Calculated properties

r2SCAN predicts that La2Rh4Bi3Sb (space group P-4m2) has an electric field gradient Vzz at La of -0.52 ×10²¹ V/m², a ηQ(La) of 0.56, a magnitude of the La quadrupole coupling constant of 2.59 MHz, a La NQR frequency ν_NQR (highest line) of 0.537 MHz, an electric field gradient Vzz at Sb of -12.1 ×10²¹ V/m² and a ηQ(Sb) of 0.00.

r²SCAN+rVV10 with HSE06 band edges gives P4/nbm BaAl2Te4(100) on I41/amd HfSiO4(101) a VBO (BaAl2Te4 relative to HfSiO4) of 2.92 eV and a CBO (BaAl2Te4 relative to HfSiO4) of -2.36 eV.

PBEsol gives NbRhCoGa (space group F-43m) an elastic tensor component C12 of 200.6 GPa, an elastic tensor component C44 of 104.8 GPa, a largest single-site spin moment (m_max) of 1.374 Bohr magnetons and a Poisson's ratio (Voigt–Reuss–Hill average) of 0.379.

r²SCAN+rVV10+SOC gives Mo2Si2C (space group P63/mmc) an atomic volume of 14 Å3/atom.

r²SCAN+rVV10 gives C11H9Cl2N3O (space group P-1) a calculated band gap of 3.5 eV.

r2SCAN gives a random substitutional alloy of Hf2Ge0.5Ni0.5 (space group I4/mcm) a heat of mixing of 38.9 meV/atom, a mixing enthalpy interaction parameter of 0.467 eV per shared site, a net spin magnetic moment per atom of 0.00 μB per atom, a ρ of 12.58 g/cm^3 and a departure of the cell volume from Vegard's law (positive if larger) of 0.8 %.

r²SCAN+rVV10 predicts that PtTe (space group R-3m) has an rms displacement of Pt along c at 298 K of 0.097 Å, a root mean square atomic displacement (Pt, ⊥ c, 298 K) of 0.095 Å, an rms displacement of Te along c at 298 K of 0.101 Å and a root mean square atomic displacement (Te, ⊥ c, 298 K) of 0.099 Å.

r²SCAN shifted to the HSE06 gap predicts that NaNbO3 (space group Pnma) has a static refractive index n(0) of 2.23, an ion-clamped dielectric constant of 4.99, a real part of the complex refractive index at 589 nm of 2.34, a static electronic birefringence of 0.011, a Δn(589 nm) of 0.015 and an Abbe number Vd of 16.

r2SCAN predicts that Sc(SeO3)Br (space group Pnma) has an energy above hull (E_hull) of 0.0 meV/atom, a cohesive energy per atom of 4.73 eV/atom and a ρ of 4.09 g/cm^3.

BLYP predicts that Zr2ScRhCu2Al3 (space group Amm2) (remark: doubtful: it includes the strain energy of another functional's geometry) has a formation energy of -0.6 eV/atom.

SevenNet-l3i5 (machine-learned potential) predicts that MgSnCl6 (space group R-3) (remark: without LO-TO splitting) has a maximum zone-center phonon frequency (no LO-TO splitting) of 294 cm-1.

r2SCAN gives TlIn5S7 (space group P2_1/m) a calculated min. direct gap of 0.97 eV and a calculated Eg^SOC of 0.95 eV.